Within r2SCAN+rVV10, olivine-type beryllium aluminate is found to have a magnetization M of 0.00 Bohr magnetons per atom.

An oxygen-for-antimony substitution in CdAlSbS (space group No. 160) was studied in r2SCAN+rVV10 with HSE06 band edges, where its (+/-) CTL above the VBM equals 0.86 eV and its (+/-) CTL below the CBM equals 0.19 eV.

Na3MoO4 (space group No. 31) was studied in r2SCAN+U+rVV10, where its largest atomic magnetic moment equals 0.45 μ_B, its volume magnetization μ0M equals 0.00 T and its lowest energy among non-FM spin configurations, referenced to FM equals -5 meV per magnetic atom.

ThSi2-type BaGe2 (space group I41/amd) was studied in r²SCAN, where its reflectance trough wavelength equals 520 nm and its R_min at the reflectivity dip equals 33 %.

Within HSE06, BaAgFeF7 (space group No. 9) is found to have a largest sphere-integrated Fe moment magnitude of 4.07 μ_B, a largest sphere-integrated Ag moment magnitude of 0.61 μ_B and a largest sphere-integrated F moment magnitude of 0.12 μ_B.

Within r²SCAN, Sr4Cu2O7 (space group No. 14) is found to have a 11 component of the elastic stiffness tensor in Voigt notation of 219 GPa, a 12 component of the elastic stiffness tensor in Voigt notation of 67.6 GPa, a 13 component of the elastic stiffness tensor in Voigt notation of 73.1 GPa, a 22 component of the elastic stiffness tensor in Voigt notation of 155 GPa, a 23 component of the elastic stiffness tensor in Voigt notation of 69.0 GPa and a 33 component of the elastic stiffness tensor in Voigt notation of 173 GPa.

Within r2SCAN+rVV10, C20H20I2N8 (space group No. 2) is found to have a V/N of 10.8 A^3/atom.

N-type carriers in SrLaAl3O7 (space group No. 35) was studied in r2SCAN + SOC, where its Seebeck coefficient α for a doping density of 1e+18/cm³ at 600 K equals -493 uV/K, its Seebeck coefficient α for a doping density of 1e+19/cm³ at 600 K equals -298 uV/K, its Seebeck coefficient α for a doping density of 1e+20/cm³ at 600 K equals -122 uV/K and its Seebeck coefficient α for a doping density of 1e+21/cm³ at 600 K equals 1 uV/K.

TeSe (space group No. 1) was studied in r²SCAN, where its binding energy Eb of the Frohlich hole polaron equals 4 meV and its large-polaron binding energy for electrons equals 2 meV.

The tantalum self-interstitial in holmium tantalate (HoTaO4) (space group No. 15) was studied in r2SCAN with HSE06 band edges, where its PL band width W(300 K) for hole capture by the +3 state equals 0.58 eV.

A (10-11) slab of HgIn (space group No. 166) (In-terminated, with Hg beneath) was studied in r²SCAN, where its electron work function equals 3.93 eV.

Within MGGAC, CsCrTe2 (space group No. 160) (at a pressure of 2 GPa) is found to have a highest spin magnetic moment among all atomic sites of 3.261 μ_B.

Within r²SCAN, Li2MgNpSe4 (space group No. 10) is found to have an E_above_hull of 5 meV/atom, an E_coh of 3.95 eV per atom, a ρ of 5.53 g/cm³ and a SOC-corrected formation energy of -1.529 eV per atom.

The (11-20) surface of CsNa5Bi2 (space group P3m1) (5.4 Å film) was studied in LDA (remark: doubtful: it includes the strain energy of another functional's geometry), where its surface energy equals 0.33 J m⁻².

Ce2NiO2Se2 (space group No. 115) was studied in r²SCAN, where its V/N equals 17.8 A^3/atom.

Nb3Sb2Te5 (space group No. 217) was studied in r²SCAN (remark: signs depend on the cell's orientation), where its piezoelectric coefficient e14 equals -0.05 C/m².

HfHTeBr (space group No. 160) was studied in HSE06, where its calculated direct band gap equals 2.52 eV, its bandgap calculated with spin–orbit coupling (SOC) equals 1.87 eV and its calculated spin-orbit-corrected direct band-gap energy equals 2.34 eV.

Within BEEF-vdW, RbCo3O6 (space group No. 12) (ε_biax = -2% in the (010) plane) is found to have a calculated band-gap energy of 0.00 eV.

Fe2Co2Pd3 (space group No. 160) (ε_biax = +2.4% in the (0001) plane) was studied in GGA-PBEsol, where its average DOS within approximately ±0.2 eV of the Fermi level equals 0.980 states/eV per atom, its spin polarization ratio near the Fermi energy equals -64.00 %, its highest spin magnetic moment among all atomic sites equals 2.895 μ_B, its E_strain equals 9.041 meV/atom and its average in-plane stress (tensile positive) equals 4.800 GPa.

Within r²SCAN, MgAu2Ga2 (space group No. 194) is found to have an electron occupation of the 5d subshell per gold atom of 9.6, a barycentre of the filled part of the Au 5d band referenced to the Fermi energy of -5.37 eV, an electron occupation of the 4s subshell per gallium atom of 1.4, a barycentre of the filled part of the Ga 4s band referenced to the Fermi energy of -6.12 eV, an electron occupation of the 4p subshell per gallium atom of 2.3 and a barycentre of the filled part of the Ga 4p band referenced to the Fermi energy of -3.47 eV.

Within r2SCAN+rVV10, C14H18Cl2N6O6Pd (space group P-1) is found to have an effective mass of electrons of 10.00 m₀.

Within r²SCAN, Ba2Ag4AuGa3 (space group P-4m2) is found to have a density of states at the Fermi energy including spin-orbit interaction of 0.56 per eV per atom.

Pd2InO4 (space group No. 88) was studied in r²SCAN, where its mean Bader effective charge QB of Pd equals 1.03 e, its mean Bader effective charge QB of In equals 1.99 e and its mean Bader effective charge QB of O equals -1.01 e.

Within r2SCAN+rVV10, CoNbTe5 (space group No. 63) is found to have a reflectance at 450 nm of 42 %, a reflectance at 550 nm of 43 %, a reflectance at 633 nm of 44 % and a reflectance at 650 nm of 44 %.